First-principles data

Task: estimate the LDA result for orthorhombic V4C3 in Cmmm, orthorhombic.
Answer: near-Fermi-level density of states (DOS, window half-width ≈ 0.4 eV) 0.595 states/eV per atom

Q: What does rVV10 give for the point defect Pb_Al in rhombohedral InAlTe3 in R3m, rhombohedral (1 out of 7) (remark: doubtful: the result may have an error that comes from the set-up or the analysis)?
A: The near-Fermi-level density of states (DOS, window half-width ≈ 0.4 eV) is 0.338 states/eV per atom.

Task: estimate the optB88-vdW result for the point defect Ge_Si (site 4 of 6) in tetragonal Si11C in P-4m2, tetragonal (1 out of 44).
Answer: near-Fermi-level density of states (DOS, window half-width ≈ 0.4 eV) 0.056 states/eV per atom

Q: What does GGA-PBEsol give for the neutral point defect Hf_Sc (next to 12 Al and 4 Sc) in monoclinic Sc3HfAl8 in Cm, monoclinic (36 atoms per supercell)?
A: The near-Fermi-level density of states (DOS, window half-width ≈ 0.4 eV) is 0.466 states/eV per atom.

Task: estimate the rVV10 result for monoclinic Ti4Co2Al5 in P2/m, monoclinic.
Answer: near-Fermi-level density of states (DOS, window half-width ≈ 0.4 eV) 0.639 states/eV per atom

Q: What does SG4 give for the neutral point defect Sc_Pd (site 4 of 5) in tetragonal Sc3Pd12Sb in P4/mmm, tetragonal (32 atoms per supercell)?
A: The near-Fermi-level density of states (DOS, window half-width ≈ 0.4 eV) is 0.340 states/eV per atom.

Q: What does GAM give for tetragonal Nb5Ge3 in I4/mcm, tetragonal (+1% (100) biaxial strain)?
A: The near-Fermi-level density of states (DOS, window half-width ≈ 0.4 eV) is 0.464 states/eV per atom.

Task: estimate the GGA-PBEsol result for Pd substituting for Ag (next to 9 Ag and 3 Al) in Ag2Cu3Al2 in P3m1 (25% Pd).
Answer: near-Fermi-level density of states (DOS, window half-width ≈ 0.4 eV) 0.278 states/eV per atom

Q: What does GAM give for monoclinic Ta4RuCo7 in P2/m, monoclinic (+2.4% biaxial strain in (001), no Poisson relaxation)?
A: The near-Fermi-level density of states (DOS, window half-width ≈ 0.4 eV) is 1.452 states/eV per atom, the spin polarization near the Fermi level is -23.68 % and the largest on-site spin moment is 1.500 μ_B.

Q: What does EV93 give for MgNi6In5 in C2/m?
A: The near-Fermi-level density of states (DOS, window half-width ≈ 0.4 eV) is 0.546 states/eV per atom.

Q: What does HSE03 give for the point defect Al_Nb (site 1 of 2) in hexagonal niobium diselenide in P6_3/mmc, hexagonal (1 out of 12)?
A: The near-Fermi-level density of states (DOS, window half-width ≈ 0.4 eV) is 0.522 states/eV per atom.

Task: estimate the optB86b-vdW result for monoclinic Co5Al6 in C2/m, monoclinic.
Answer: near-Fermi-level density of states (DOS, window half-width ≈ 0.4 eV) 0.455 states/eV per atom

Task: estimate the r²SCAN result for Ti substituting for Pu in PuPt2 in Fd-3m (1 in 8).
Answer: near-Fermi-level density of states (DOS, window half-width ≈ 0.4 eV) 1.248 states/eV per atom, spin polarization near the Fermi level 59.98 %, net spin magnetic moment per cell 38.15 μ_B and largest on-site spin moment 5.050 μ_B

Task: estimate the r²SCAN+SOC result for monoclinic ZrTiNb4Mo6 in C2/m, monoclinic.
Answer: near-Fermi-level density of states (DOS, window half-width ≈ 0.4 eV) 0.966 states/eV per atom

Q: What does r²SCAN give for the point defect In_Sn in ζ-Cu10Sn3 in P6_3/m, hexagonal (1 out of 6) (remark: doubtful)?
A: The near-Fermi-level density of states (DOS, window half-width ≈ 0.4 eV) is 0.214 states/eV per atom.

Q: What does rVV10 give for tetragonal Co4Zn in I4/m, tetragonal (ferromagnetic alignment)?
A: The near-Fermi-level density of states (DOS, window half-width ≈ 0.4 eV) is 1.221 states/eV per atom, the spin polarization near the Fermi level is -67.08 % and the largest on-site spin moment is 1.558 μ_B.

Q: What does LDA+SOC give for trigonal Ge8SiC7 in P3m1, trigonal?
A: The near-Fermi-level density of states (DOS, window half-width ≈ 0.4 eV) is 0.244 states/eV per atom.

Task: estimate the r²SCAN+SOC result for the neutral point defect C_i in trigonal Ti5NbCN5 in P3m1, trigonal (48 atoms per supercell).
Answer: near-Fermi-level density of states (DOS, window half-width ≈ 0.4 eV) 0.371 states/eV per atom

Q: What does r²SCAN+D3(BJ) give for TiRu5Si4 in P4/mmm?
A: The near-Fermi-level density of states (DOS, window half-width ≈ 0.4 eV) is 0.226 states/eV per atom.

Q: What does HSE give for tetragonal CrPt3 in I4/mmm, tetragonal?
A: The near-Fermi-level density of states (DOS, window half-width ≈ 0.4 eV) is 0.707 states/eV per atom and the largest on-site spin moment is 3.353 μ_B.
Experiment gives CrPt3 (Pm-3m) an ordered moment of 2.22 μB (for Cr, 300 K, ordered alloy).

Task: estimate the MN12-L result for the point defect Ni_Cr (next to 8 Cr) in cubic V3Cr5 in Im-3m, cubic (1 out of 20).
Answer: near-Fermi-level density of states (DOS, window half-width ≈ 0.4 eV) 0.770 states/eV per atom

Q: What does r²SCAN give for the neutral point defect He_i in trigonal barium cuprate in P3_121, trigonal (36 atoms per supercell)?
A: The near-Fermi-level density of states (DOS, window half-width ≈ 0.4 eV) is 0.496 states/eV per atom.

Q: What does r²SCAN+SOC give for cubic Sc2RuLi in Fm-3m, cubic?
A: The near-Fermi-level density of states (DOS, window half-width ≈ 0.4 eV) is 0.623 states/eV per atom.

Task: estimate the LDA result for the neutral point defect Ag_In in cubic Mg3AgIn in Pm-3m, cubic (30 atoms per supercell).
Answer: near-Fermi-level density of states (DOS, window half-width ≈ 0.4 eV) 0.320 states/eV per atom